DFT results

* β-BaCu4S3, substitutional Mg impurity at the Cu site, Wyckoff site 8f, x = 0, y = 0.5, z = 0.13: r2SCAN with HSE06 band edges (remark: The perfect crystal gains by a distortion that a defect or a carrier set off in another calculation, so it is probably unstable at 0 K, and these numbers are for the undistorted form) trap level Et − Ev (0/+1) 0.87 eV, trap depth Ec − Et (0/+1) 0.01 eV
* monoclinic HfO2 in P21/c, Sn on Hf's site next to Ta on Hf's site: hybrid DFT (HSE06) (remark: some electrons of Sn_Hf–Ta_Hf(-3) may be the host's own) complex binding energy (Sn(Hf)′′ + Ta(Hf)′ -> (Sn(Hf)–Ta(Hf))′′′, energy released on pairing) -0.21 eV
* RbCdIrBr4Cl2 in No. 5: PET-MAD-S 1.6 (machine-learned potential) formation energy from the elements -1.2 eV atom⁻¹
* Rb5LiO2Te in No. 123, Rb monovacancy, 1a site (0, 0, 0), most favorable growth conditions for the defect: r2SCAN+rVV10 with HSE06 band edges (remark: further charges may be stable) ΔEf(q = 0) with the Fermi energy at the VBM 1.79 eV, ΔEf(q = -1) with the Fermi energy at the VBM 2.42 eV
* Sr(PF6)F in No. 2, free holes: HSE06 with spin–orbit coupling 300 K Seebeck coefficient when doped to 1e+18 carriers per cubic centimeter 707 μV/K, 300 K Seebeck coefficient when doped to 1e+19 carriers per cubic centimeter 508 μV/K, 300 K Seebeck coefficient when doped to 1e+20 carriers per cubic centimeter 308 μV/K, 300 K Seebeck coefficient when doped to 1e+21 carriers per cubic centimeter 91 μV/K
* double perovskite Mn2FeReO6: r2SCAN+U first-neighbor distance r(Re–O) 1.91 Å, first-neighbor distance r(Fe–O) 2.02 Å, first-neighbor distance r(Mn–O) 2.10 Å
* BaSeBr in No. 71: DFT (r2SCAN) lowest Γ-point phonon frequency excluding acoustic modes (imaginary reported as negative) 46.19 cm⁻¹, average high-frequency dielectric constant 3.600, zero-frequency electronic refractive index (directional average) 1.897
* MnO(SeO4) in No. 15: r2SCAN+U C46 7.5 GPa
* h-BN in P63/mmc, N on B's site: hybrid DFT (HSE06) (remark: the host may rearrange around N_B(-1)) trap level Et − Ev (−1/0) 5.22 eV, trap depth Ec − Et (−1/0) 0.33 eV
* Hf6NiAlSb in P-62c, (11-20) surface, no spin: DFT (r2SCAN) specific surface energy 1.9 J/m2
* CaZnAsF in P4/nmm, at 300 K: DFT (r2SCAN) median phonon MFP for thermal transport 11 nm, median group velocity of heat-carrying phonons 2.2 km/s, median lifetime of heat-carrying phonons 5.8 ps
* SrCeN2 in No. 166: DFT (r2SCAN) rms atomic displacement of strontium per Cartesian direction at 298 K 0.081 Å, rms atomic displacement of cerium per Cartesian direction at 298 K 0.065 Å, rms atomic displacement of nitrogen per Cartesian direction at 298 K 0.093 Å
* Ta5W in No. 12: DFT (r2SCAN) resistivity–mean free path product along the worst axis 9.24 ×10⁻¹⁶ Ω m²
* Sc4MgAg in No. 123: DFT (r2SCAN) PDOS(EF) of scandium 3d orbitals per eV per atom of Sc 0.75, PDOS(EF) of silver 4d orbitals per eV per atom of Ag 0.052
* Nd(ClO4)3 (neodymium triperchlorate) in No. 176, (11-20) surface, terminated by O over 2 O, half a plane of Cl2O2, 2 O, Cl, 2 O and Cl, from the bulk band edges: hybrid DFT (HSE06) (remark: 4f levels left out) valence band maximum below the vacuum level 10.2 eV
* NbW3O8 in No. 69: r2SCAN+U magnetization M 0.0 μ_B/atom
* Y6P2TeS3 in No. 12: DFT (r2SCAN) average net Bader charge per Y atom 1.75 e, average net Bader charge per P atom -2.09 e, average net Bader charge per Te atom -1.43 e, average net Bader charge per S atom -1.64 e
* Ba4ZrAs4 in No. 137, 300 K: r2SCAN+rVV10 frequency at 50% cumulative lattice thermal conductivity 27 cm⁻¹, frequency at 90% cumulative lattice thermal conductivity 77 cm⁻¹
* Ba3Ir(CN)3 in No. 176, substitutional Si impurity at the N site, defect formation energy minimized over growth conditions: r2SCAN with HSE06 band edges (remark: further charges may be stable) ΔEf(q = +1) with the Fermi energy at the VBM 3.98 eV, ΔEf(q = -1) with the Fermi energy at the VBM 3.38 eV
* Zn2In2S5 in No. 160, after r2SCAN+rVV10 structural relaxation: CAM-B3LYP calculated E_gap 3.2 eV [measured: band gap 2.62 eV (IIIa, 300 K, direct, E perpendicular to c, reflection)]
* amorphous In0.55Zn0.35Al0.1Ox: r2SCAN+rVV10 (remark: a learned potential made the glass; this method failed its lab check; its conductivities tend to be low) kAF (T = 100 K) 0.439 W/(m K), kAF (T = 150 K) 0.568 W/(m K), kAF (T = 200 K) 0.656 W/(m K), kAF (T = 250 K) 0.716 W/(m K), kAF (T = 400 K) 0.806 W/(m K), kAF (T = 500 K) 0.832 W/(m K)
* Li6Mn2ON2S in No. 99: hybrid DFT (HSE06) calculated smallest valence-to-conduction band separation at the same k-point 2.29 eV
* Zn3In2Se6 in R3, Li on Zn's site, in the growth that favours it most: r2SCAN+rVV10 with HSE06 band edges (remark: further charges may be stable) ΔEf(q = +1) with the Fermi energy at the VBM 1.57 eV, ΔEf(q = 0) with the Fermi energy at the VBM 0.75 eV, ΔEf(q = -1) with the Fermi energy at the VBM 1.40 eV
* ScAg3Au in Cm: DFT (r2SCAN) C11 174 GPa, C12 102 GPa, C13 69.7 GPa, C22 145 GPa, C23 94.6 GPa, C33 159 GPa
* Sr2BiCrO6 in No. 12: r2SCAN+U (remark: without LO-TO splitting) maximum zone-center phonon frequency (no LO-TO splitting) 671 cm⁻¹
* Y2ZnPtO6 in No. 14: DFT (r2SCAN) pressure derivative of the band gap 14.5 meV/GPa, calculated ∂Eg/∂(ln V) -2.65 eV, calculated hydrostatic deformation potential of the lowest direct gap (dE/d ln V) -2.88 eV, B 183 GPa
* Fr6H2BrCl3 in No. 8: PET-MAD-S 1.6+D3(BJ) (machine-learned potential) mean atomic volume 39 A^3/atom
* SiGe in P4122: B1WC calculated direct band gap 1.054 eV
* MgHgZn2Te4 in No. 8: BEEF-vdW hole effective mass mh* harmonically averaged over directions 0.159 m_0
* Sr2Pt4CuGe3 in No. 115: DFT (r2SCAN) B0 114 GPa
* WFeB in Pnma: DFT (r2SCAN) mean atomic volume 10 A^3/atom
* Mn3Ni in No. 194: DFT (r2SCAN) absolute value of the nuclear quadrupole coupling constant of nickel 17.7 MHz, maximum nickel nuclear quadrupole resonance (NQR) frequency 9.02 MHz